Computed values

When MnMgCu₂S₄ in #121 is calculated with r2SCAN + SOC, the Cu orbital moment for magnetization along the c axis is 0.030 μ_B and the orbital moment per Cu atom (M ∥ a) is 0.029 μ_B.

When RhBaAsO₆ in #149 is calculated with r2SCAN + SOC, the oxygen orbital moment m_orb for the [−0.02 0 1] spin direction is 0.005 μ_B.